{"formula": "YScPd4Sn2", "sg": "R-3m", "xc": "r2SCAN", "resistivity times mean free path along worst axis [×10⁻¹⁶ Ω m²]": 17.8}
{"formula": "La₄Co₃Cu", "sg": "Pmm2", "xc": "r2SCAN", "resistivity times mean free path along worst axis [×10⁻¹⁶ Ω m²]": 43.5}
{"formula": "V₄GeC₂", "sg": "R3̄m", "xc": "r2SCAN", "resistivity times mean free path along worst axis [×10⁻¹⁶ Ω m²]": 20.0, "spin polarisation of current [%]": -15}
{"formula": "Ca₃GaGe₂", "sg": "Pnma", "xc": "r2SCAN", "resistivity times mean free path along worst axis [×10⁻¹⁶ Ω m²]": 123}
{"formula": "Ru2Sn13", "sg": "P-1", "xc": "r2SCAN", "resistivity times mean free path along worst axis [×10⁻¹⁶ Ω m²]": 36.3}
{"formula": "Ca₃Cu₇Ag₂", "sg": "R3̄m", "xc": "r2SCAN", "resistivity times mean free path along worst axis [×10⁻¹⁶ Ω m²]": 17.0}
{"formula": "Mn3Co", "sg": "P4/mmm", "xc": "r2SCAN", "resistivity times mean free path along worst axis [×10⁻¹⁶ Ω m²]": 12.8, "spin polarisation of current [%]": 28}
{"formula": "ScTi₂Zn₂", "sg": "C2/m", "xc": "r2SCAN", "resistivity times mean free path along worst axis [×10⁻¹⁶ Ω m²]": 59.2}
{"formula": "ScAs", "sg": "P6₃/mmc", "xc": "r2SCAN", "resistivity times mean free path along worst axis [×10⁻¹⁶ Ω m²]": 97.6}
{"formula": "Ta₄Nb₂C₃As₃", "sg": "C2/c", "xc": "r2SCAN", "resistivity times mean free path along worst axis [×10⁻¹⁶ Ω m²]": 15.5}
{"formula": "La2AgAs", "sg": "Cmcm", "xc": "r2SCAN+rVV10", "resistivity times mean free path along worst axis [×10⁻¹⁶ Ω m²]": 82.2, "spin polarisation of current [%]": -29}
{"formula": "Bi₂FeO₆", "sg": "P4₂/mnm", "xc": "r2SCAN+U", "resistivity times mean free path along worst axis [×10⁻¹⁶ Ω m²]": 39.3, "spin polarisation of current [%]": -7}
{"formula": "DyPtSi", "sg": "Pnma", "xc": "r2SCAN", "resistivity times mean free path along worst axis [×10⁻¹⁶ Ω m²]": 25.6}
{"formula": "EuNi₆S₈", "sg": "R3̄", "xc": "r2SCAN", "resistivity times mean free path along worst axis [×10⁻¹⁶ Ω m²]": 78.3, "spin polarisation of current [%]": 96}
{"formula": "TiVAl₂", "sg": "I4/mmm", "xc": "r2SCAN", "resistivity times mean free path along worst axis [×10⁻¹⁶ Ω m²]": 16.3, "spin polarisation of current [%]": 6}
{"formula": "D023 MnPd3", "sg": "I4/mmm", "xc": "r2SCAN", "resistivity times mean free path along worst axis [×10⁻¹⁶ Ω m²]": 28.9}